Calculated properties

crystal  symmetry  method  result
MoSi2-type TaNi2  -  DFT (PBEsol)  volume of the unit cell (6 atoms) 76.64 Å³
CaMnNCl  Pmmn  r2SCAN meta-GGA  volume of the unit cell (Z = 2) 136.2 Å³; volume per atom 17.02 Å³
SrMgSnSe4  Fdd2  AM05  volume of the unit cell (Z = 32) 6436 Å³
PdSn  Pnma  DFT (PBEsol)  volume of the unit cell 151.7 Å³; number of atoms in the cell 8; volume per atom 18.96 Å³
tetragonal CeVO4  I41/amd  optB88-vdW  volume of the unit cell 349.2 Å³; number of formula units Z 4
Sr4GeBr4  P-43m  DFT (PBE)  volume of the unit cell (Z = 1) 370.9 Å³
K2SiSe3  C2/m  r2SCAN meta-GGA  volume of the unit cell 747.8 Å³; number of formula units Z 4
Hf2N  P-3m1  r2SCAN meta-GGA  volume of the unit cell 46.50 Å³; number of formula units Z 1; volume per atom 15.50 Å³
Li6MnSb3  I-4m2  DFT (PBE)  volume of the unit cell (Z = 2) 406.8 Å³; volume per atom 20.34 Å³
CoAuSn8  C222  SevenNet-0 (machine-learned potential)  volume of the unit cell 492.1 Å³; number of atoms in the cell 20
Mg2SeTe  R3m  r2SCAN+rVV10  volume of the unit cell (hexagonal axes) 354.7 Å³; number of formula units Z 3
HgMnTeO6  P312  r2SCAN+U  volume of the unit cell 111.0 Å³; number of formula units Z 1
YPd2In  Fm-3m  DFT (PBE)  volume of the unit cell 314.9 Å³; number of formula units Z 4
TiTaMo4  P4/mmm  r2SCAN meta-GGA  volume of the unit cell 96.00 Å³; number of atoms in the cell 6
NiCo2(AsO4)2  Cmce  r2SCAN+U  volume of the unit cell (Z = 4) 561.1 Å³; volume per atom 10.79 Å³
Ta2NbIr  Ama2  r2SCAN meta-GGA  volume of the unit cell (16 atoms) 272.1 Å³
Tl2TeI6  P21/c  BEEF-vdW  volume of the unit cell 840.1 Å³; number of formula units Z 2
YSbI  C2/m  r2SCAN+rVV10  volume of the unit cell 437.6 Å³; number of formula units Z 4
ramsdellite TiO2  Pnma  HSE06 hybrid DFT  volume of the unit cell (12 atoms) 136.5 Å³
NbRuCo2  P4/mmm  DFT-LDA  volume of the unit cell 48.89 Å³; number of formula units Z 1; volume per atom 12.22 Å³
CdPo  F-43m  r2SCANh  volume of the unit cell 303.6 Å³; number of formula units Z 4
AuHg2AlS4  I-42m  SOGGA11-X  volume of the unit cell (Z = 2) 384.9 Å³; volume per atom 24.06 Å³
Al3InN4  Pm-3m  HSE06 hybrid DFT  volume of the unit cell 76.18 Å³; number of formula units Z 1
Nd2Ti2O5Se2  C2/m  r2SCAN meta-GGA  volume of the unit cell 429.9 Å³; number of formula units Z 2